r2SCAN+rVV10 predicts that SrHfBr₆ (space group C2/m) has an E_hull of 37 meV per atom, a cohesive energy of the solid of 4.04 eV per atom, a ρ of 4.61 g/cm³ and a formation energy E_f calculated with spin–orbit coupling (SOC) of -1.849 eV per atom.